1. V3C2 in R-3c: DFT-r2SCAN E above hull 53 meV/atom, E_coh 6.42 eV per atom, D(E_F) 0.71 per eV per atom, unenhanced Sommerfeld coefficient γ 8.35 mJ/(mol K²), mass density 5.78 g/cm^3
2. SrPdCuGa in R3m: DFT-r2SCAN E above hull 30 meV/atom, E_coh 3.67 eV per atom, D(E_F) 0.45 per eV per atom, unenhanced Sommerfeld coefficient γ 4.24 mJ/(mol K²), mass density 6.28 g/cm^3
3. Sc3Ga3Al in C2/m: DFT-r2SCAN E above hull 37 meV/atom, E_coh 4.09 eV per atom, D(E_F) 0.52 per eV per atom, unenhanced Sommerfeld coefficient γ 8.61 mJ/(mol K²), mass density 4.60 g/cm^3
4. AlPd in R-3: DFT-r2SCAN E above hull 6 meV/atom, E_coh 4.77 eV per atom, D(E_F) 0.21 per eV per atom, unenhanced Sommerfeld coefficient γ 0.98 mJ/(mol K²), mass density 7.73 g/cm^3 [measured: density 7.75 g/cm³ (rhombohedral, 298 K, X-ray density, X-ray diffraction)]
5. Sr2Pt4AuIn3 in P-4m2: DFT-r2SCAN E above hull 70 meV/atom, E_coh 4.42 eV per atom, D(E_F) 0.40 per eV per atom, unenhanced Sommerfeld coefficient γ 9.4 mJ/(mol K²), mass density 11.1 g/cm^3, DFT+SOC formation energy -0.692 eV per atom
6. LaScPt2Zn in I-4m2: DFT-r2SCAN E above hull 45 meV/atom, E_coh 5.23 eV per atom, D(E_F) 0.75 per eV per atom, unenhanced Sommerfeld coefficient γ 8.85 mJ/(mol K²), mass density 10.19 g/cm^3, DFT+SOC formation energy -1.056 eV per atom
7. La3PN5 in I4/mcm: DFT-r2SCAN E above hull 0.0 meV/atom, E_coh 5.74 eV per atom, D(E_F) 0.32 per eV per atom, unenhanced Sommerfeld coefficient γ 6.84 mJ/(mol K²), mass density 6.61 g/cm^3
8. Ge5SeS4 in C2/m: DFT-r2SCAN E above hull 156 meV/atom, E_coh 3.51 eV per atom, D(E_F) 0.003 per eV per atom, unenhanced Sommerfeld coefficient γ 0.06 mJ/(mol K²), mass density 4.68 g/cm^3
9. VRu2Ge in P4/mmm: DFT-r2SCAN E above hull 77 meV/atom, E_coh 5.63 eV per atom, D(E_F) 0.36 per eV per atom, unenhanced Sommerfeld coefficient γ 3.36 mJ/(mol K²), mass density 10.07 g/cm^3
10. Nb3Fe8Zn in R3m: DFT-r2SCAN E above hull 39 meV/atom, E_coh 4.85 eV per atom, D(E_F) 0.82 per eV per atom, unenhanced Sommerfeld coefficient γ 23.0 mJ/(mol K²), mass density 8.23 g/cm^3
11. ZrVAs in P21/m: DFT-r2SCAN E above hull 26 meV/atom, E_coh 5.36 eV per atom, D(E_F) 0.23 per eV per atom, unenhanced Sommerfeld coefficient γ 1.62 mJ/(mol K²), mass density 7.19 g/cm^3
12. Pd5Mg2As in Pbam: DFT-r2SCAN E above hull 0.0 meV/atom, E_coh 3.96 eV per atom, D(E_F) 0.38 per eV per atom, unenhanced Sommerfeld coefficient γ 7.20 mJ/(mol K²), mass density 8.99 g/cm^3